DFT results

formula  space group  theory  result
tetragonal Ca2AgBi  P4/mmm  r²SCAN+rVV10  mean Bader charge on calcium atoms 1.35 e; mean Bader charge on silver atoms -1.11 e; mean Bader charge on bismuth atoms -1.58 e
monoclinic Y4MnIn  C2/m  r2SCAN  mean Bader charge on yttrium atoms 1.10 e; mean Bader charge on manganese atoms -1.97 e; mean Bader charge on indium atoms -2.44 e